{"formula": "W₂ScRbO₈", "sg": "P-3m1", "xc": "r2SCAN", "hole mass (in the ab plane) [m_e]": 3.1, "hole mass (along c) [m_e]": 3.3}
{"formula": "UBaK₂Te₄", "sg": "P2/m", "xc": "r2SCAN+rVV10", "energy above hull [meV/atom]": 29, "cohesive energy [eV/atom]": 3.93, "density [g/cm³]": 5.08}
{"formula": "Li₄OBr₂", "sg": "I4/mmm", "xc": "HSE06", "volume [Å³/atom]": 15}
{"formula": "PdMoHf₄", "sg": "P4/mmm", "xc": "LDA", "density of states within about 0.2 eV of the Fermi level [states/eV per atom]": 1.222}
{"formula": "a-As₃₆Sb₂₀Ge₁₄Te₃₀", "xc": "r2SCAN with HSE06's shift", "remark": "a learned potential made the glass; this method failed a lab check: Tauc gap, between like materials", "calculated Tauc gap [eV]": 0.562}
{"formula": "Sc₄PSeS₂", "sg": "P2/m", "xc": "r2SCAN", "lattice constant a [Å]": 6.481, "lattice constant b [Å]": 3.743, "lattice constant c [Å]": 6.551, "density [g/cm³]": 3.920, "mean distance to the nearest neighbour [Å]": 2.617}
{"formula": "Na₂PtO₆H₆", "sg": "P-3", "xc": "r2SCAN+rVV10", "electron mass (in the ab plane) [m_e]": 1.8, "electron mass (along c) [m_e]": 1.2}
{"formula": "Sc₂MgGeO₆", "sg": "P-3m1", "case": "-0.8% biaxial strain in the (0001) plane", "xc": "GAM", "lowest optical phonon at the zone centre (negative if imaginary) [cm⁻¹]": -26.95}